{"compound": "rhombohedral BaTiO3", "space_group": "R3m, rhombohedral", "system": "ion: H, by: interstitial, directions: 1", "method": "a search for hops corrected in HSE06 (with a learned potential, which alone relaxed some or all structures)", "migration barrier for interstitial H along the easiest path, by HSE06 [eV]": 0.48}